First-principles data

[r²SCAN] AgAl3Cs2F12 (R-3m): in-plane (ab) electron effective mass = 0.65 m0, electron effective mass me* along the c direction = 0.69 m0
[r²SCAN] AlNb4Ta (C2/m): Al quadrupolar coupling constant CQ (absolute value) = 2.60 MHz, highest-frequency Al NQR line = 0.747 MHz
[r²SCAN+rVV10] Bi6La5Sr (C2/m): Drude plasma energy ħΩ_p = 2.32 eV, rms band velocity at the Fermi level = 4.47 ×10⁵ m/s, ρλ = 44.3 ×10⁻¹⁶ Ω m², smallest principal plasma frequency = 2.29 eV, maximum Drude plasma frequency = 2.35 eV, product of resistivity and electron mean free path along the most favourable axis = 43.0 ×10⁻¹⁶ Ω m²
[r²SCAN+rVV10] Fe2OS2Sr (Pmmn): E_form = -1.50 eV per atom
[DD-r²SCANH] phosphorus sesquisulfide (Pnma): DD-r2SCANH minimum direct gap minus fundamental gap = 0.05 eV
[r²SCAN+U shifted to the HSE06 gap] CoO8P2Sr (P-1): refractive index in the long-wavelength limit = 2.42, ion-clamped dielectric constant = 5.88, index of refraction n for 589 nm light = 1.80, static electronic birefringence = 1.171, optical anisotropy Δn (589 nm) = 0.744, absorption threshold for vertical transitions at α = 1 μm⁻¹ = 1.10 eV
[r²SCAN+U] CoO8W2Y (P2): electron density-of-states effective mass = 7.0 m0, NC (300 K) = 4.7e+20 per cm³, CB1–CB2 separation within the CBM spin channel = 0.04 eV, mh = 26 m0, m*_DOS,h = 12 m0, effective density of states in the valence band at 300 K = 1e+21 per cm³
[r²SCAN with HSE06 band edges] BaO7Pr2Sc2 (P42/mnm), V_Sc defect: zero-phonon line for electron capture in charge state +1 = 3.70 eV, reorganization energy for electron capture by the q = +1 defect = 2.98 eV
[DD-r²SCANH] cristobalite-type NOP (I212121), (010) in-plane biaxial strain of +2%: calculated minimum direct energy gap = 8.821 eV
[r²SCAN] ordered Hf0.8Zr0.2Zn (P4/mmm): Bader volume averaged over Hf sites = 16.7 Å3, Bader volume averaged over Zr sites = 16.8 Å3, Bader volume averaged over Zn sites = 18.8 Å3
[strained cells' levels (r²SCAN, without spin-orbit coupling)] AlCuSSe (Cc), temperature: 600, bands: hse06, carriers: holes, doping: 19: deformation potential E_def of the valence band = 0.7 eV
[r²SCAN+rVV10] C4H8Cl2CoO2 (C2/c), at a temperature of 300 K: volumetric heat capacity at constant volume = 1.67 MJ/(m³ K)
[HSE06 with spin–orbit coupling] L12 PbPt3, free carriers (electrons): Seebeck coefficient (1e+18 cm⁻³ doping, 300 K) = 29 μV/K, Seebeck coefficient (1e+19 cm⁻³ doping, 300 K) = 28 μV/K, Seebeck coefficient (1e+20 cm⁻³ doping, 300 K) = 22 μV/K, Seebeck coefficient (1e+21 cm⁻³ doping, 300 K) = -33 μV/K
[PBEsol+DMFT at 600 K, paramagnetic] LiMn2N3 (Cmc21), double counting: following, bands: pbesol, kelvin: 600: Eg (DMFT, paramagnetic) = 0.0 eV, DMFT long-time local moment along one axis in the paramagnetic state, maximum over sites = 1.90 Bohr magnetons, maximum DMFT instantaneous local moment √⟨m_z²⟩ = 2.61 Bohr magnetons
[r²SCAN] Cu3IrSr (Cmcm): Re(ε) at 633 nm = -2.0, ε″(633 nm) = 17
[r²SCAN] Co2Sn2Y (P21/m): maximum sphere-projected spin moment = 1.43 Bohr magnetons
[r²SCAN] Ni2Sn3Y3 (Cmcm): interband ε2 at 0.5 eV = 40, interband ε2 at 0.75 eV = 38, interband ε2 at 1 eV = 28, interband ε2 at 1.25 eV = 23, interband ε2 at 1.5 eV = 19, interband ε2 at 2 eV = 16
[r²SCAN] Ca2Ag3Al5 (P-4m2): Drude plasma energy ħΩ_p = 5.10 eV, rms band velocity at the Fermi level = 6.99 ×10⁵ m/s, ρλ = 14.6 ×10⁻¹⁶ Ω m², smallest principal plasma frequency = 3.92 eV, maximum Drude plasma frequency = 5.60 eV, product of resistivity and electron mean free path along the most favourable axis = 12.8 ×10⁻¹⁶ Ω m²
[vdW-DF-cx] ordered In2S0.5Se0.5 (C2/m), (001) in-plane biaxial strain of +2%: lowest q = 0 optical phonon frequency ν_opt (minus sign if imaginary) = 36.96 cm^-1
[r²SCAN+rVV10] F5O2Pb (P-1): number of electrons in occupied 2p states per F atom = 5.5, occupied F 2p band center relative to the valence band maximum = -1.47 eV
[PBEsol] MgO2Rb2 (Ibam): lowest q = 0 optical phonon frequency ν_opt (minus sign if imaginary) = 46.36 cm^-1, average high-frequency dielectric constant = 3.222, long-wavelength index of refraction (isotropic average) = 1.795
[HSEsol+SOC] Ni2TeY2 (P-6m2): lowest q = 0 optical phonon frequency ν_opt (minus sign if imaginary) = 46.42 cm^-1
[r²SCAN] Cu4La3Zn7 (C2/m): Drude plasma energy ħΩ_p = 3.41 eV, rms band velocity at the Fermi level = 4.06 ×10⁵ m/s, ρλ = 18.9 ×10⁻¹⁶ Ω m², smallest principal plasma frequency = 2.83 eV, maximum Drude plasma frequency = 4.21 eV, product of resistivity and electron mean free path along the most favourable axis = 13.2 ×10⁻¹⁶ Ω m²
[r²SCAN] Sr6ScGa(BO3)6 (R-3): single-axis rms displacement u_rms (Sr, 0 K) = 0.040 angstrom, single-axis rms displacement u_rms (Sc, 0 K) = 0.041 angstrom, single-axis rms displacement u_rms (Ga, 0 K) = 0.036 angstrom, single-axis rms displacement u_rms (B, 0 K) = 0.052 angstrom, single-axis rms displacement u_rms (O, 0 K) = 0.058 angstrom
[PET-OMAD-S (machine-learned potential)] Ag2BaCaCd2 (P-3m1): lowest q = 0 optical phonon frequency ν_opt (minus sign if imaginary) = 55.01 cm^-1
[TASK] Al4AsBP4 (I-4): mh* (harmonic average over directions) = 0.343 m0
[PBEsol] CuIn2PS2 (I-4m2): calculated band gap = 0.00 eV
[r²SCAN] AuLa2Y (Imm2): R at λ = 450 nm = 60 %, R at λ = 550 nm = 62 %, R at λ = 633 nm = 60 %, R at λ = 650 nm = 60 %
[PBEsol] LaAgIn5 (P4/mmm), -2.25% biaxial strain in the (001) plane, other dimensions held: calculated band gap = 0.00 eV
[HSE06] NbAu2Co (P4/mmm), on the lattice of NbIr2Co: electronic density of states near the Fermi level (within about 0.2 eV) = 0.587 states/eV per atom, spin polarization around the Fermi energy = 34.87 %, maximum spin magnetic moment on a single atom = 2.203 Bohr magnetons
[r²SCAN+U] CrSbPoO6 (P-31c): in-plane (ab) electron effective mass = 0.72 m0, electron effective mass me* along the c direction = 0.57 m0
[r²SCAN with HSE06 band edges] GaVO4 (Cmcm), N on O's site, site 8g at 0.23 0.98 0.25 (remark: further charges may be stable): trap level Et − Ev (0/−) = 2.30 eV, trap depth Ec − Et (0/−) = 2.46 eV